compound & space group & system & method & result & experiment \\
\hline
Sr$_4$ZrTi$_3$O$_{12}$ (100) & P4/mmm, tetragonal & top layer Sr$_4$O$_4$, then ZrTi$_3$O$_8$, from the bulk band edges & HSE06 hybrid DFT & surface ionisation energy 4.70 eV & - \\
α-lithium hexahydroaluminate (01-12) & - & top layer LiH$_2$, then Li, from the bulk band edges & r2SCAN meta-GGA & surface ionisation energy 5.10 eV & - \\
SnPtO$_4$ & - & Ge$_\text{Sn}$ in a sheet, with 25% germanium & HSE06 hybrid DFT & ionisation energy 8.60 eV & - \\
Li4SrP2 & R-3m & (0001) surface & r2SCAN meta-GGA & surface ionisation energy 3.37 eV & - \\
spinel MgRh$_2$O$_4$ (110) & - & top layer half a layer of O, then half a layer of Rh, half a layer of O and MgRhO$_2$, from the bulk band edges & r2SCAN meta-GGA & surface ionisation energy 5.68 eV & - \\
LaY$_7$O$_{12}$ (101) & I2$_1$2$_1$2$_1$, orthorhombic & top layer LaO$_2$, then Y$_2$O$_2$, from the bulk band edges & HSE06 hybrid DFT & surface ionisation energy 5.12 eV & - \\
Heusler Ru$_2$TiSn (111) & - & top layer half a layer of Ti, then Ru, from the bulk band edges & HSE06 hybrid DFT & surface ionisation energy 2.93 eV & - \\
Cd$_2$HgTe$_3$ (010) & Imm2, orthorhombic & d$_{slab}$ = 6.9 Å & r2SCAN+D3(BJ)-ATM & surface ionisation energy 5.20 eV & - \\
lithium rhodanide (111) & Pnma, orthorhombic & top layer S (out of LiS), then LiN, S, C, C and LiN, from the bulk band edges & r2SCAN meta-GGA & surface ionisation energy 6.09 eV & - \\
AgCd2AlSe4 & I-42m & (001) surface, ending in half a plane of Cd over 2 Se, from the bulk band edges & HSE06 hybrid DFT & surface ionisation energy 6.04 eV & - \\
Ba$_2$PbF$_6$ (100) & Immm, orthorhombic & d$_{slab}$ = 8.6 Å & N12 & surface ionisation energy 5.92 eV & - \\
Hg$_8$Cd$_7$NiO$_{16}$ (120) & C2/m, monoclinic & - & r2SCAN meta-GGA & surface ionisation energy 4.97 eV & - \\
FeC$_6$H$_2$O$_4$N$_2$·2H$_2$O (010) & P-1, triclinic & top layer H, then O, H and O, from the bulk band edges & r2SCAN+rVV10 & surface ionisation energy 4.73 eV & - \\
rutile-type silicon dioxide (100) & - & d$_{slab}$ = 8.4 Å & DFT-LDA & surface ionisation energy 8.91 eV & SiO2 (amorphous): surface ionisation energy = 9.4 eV \\
In$_4$Sn$_3$O$_{12}$ (310) & P1, triclinic & top layer InO$_3$, then In$_3$Sn$_2$O$_6$, from the bulk band edges & HSE06 hybrid DFT & surface ionisation energy 7.69 eV & - \\
Mg$_2$Cd$_2$TeSe$_3$ (001) & C2, monoclinic & top layer half a layer of Te, then Cd, from the bulk band edges & HSE06 hybrid DFT & surface ionisation energy 7.00 eV & - \\
C$_{18}$H$_6$Ca$_3$O$_{12}$ (10-14) & R-3, rhombohedral & top layer O (out of CaO), then HCO (out of H$_2$C$_4$O), half a layer of C$_4$O$_2$, HC$_3$ (out of H$_2$C$_4$O), Ca (out of CaO) and 2 C, from the bulk band edges & r2SCAN+rVV10 & surface ionisation energy 7.47 eV & - \\
calcite-type indium orthoborate (10-14) & - & top layer O, then InBO, from the bulk band edges & HSE06 hybrid DFT & surface ionisation energy 8.46 eV & - \\
KAuCl2 & P63/mmc, No. 194 & (11-20) surface plane, 7.4 Å film & HSE06 hybrid DFT & surface ionisation energy 6.64 eV & - \\
mackinawite (ferrous sulfide) & - & (001) slab, top layer S, then 2 Fe, from the bulk band edges & r2SCAN+rVV10 & surface ionisation energy 5.23 eV & - \\
orthorhombic perovskite zinc metagermanate (120) & - & - & r2SCAN meta-GGA & surface ionisation energy 7.38 eV & - \\
Ca$_2$CrN$_3$ (001) & P-1, triclinic & top layer N, then Ca, from the bulk band edges & r2SCAN meta-GGA & surface ionisation energy 4.03 eV & - \\
Ir$_3$Si$_7$ (110) & Im-3m, cubic & top layer Si, then IrSi$_2$, from the bulk band edges & r2SCAN meta-GGA & surface ionisation energy 4.78 eV & - \\
InSiTe (0001) & R-3m, rhombohedral & top layer Te, then In, from the bulk band edges & r2SCAN+rVV10 & surface ionisation energy 4.85 eV & - \\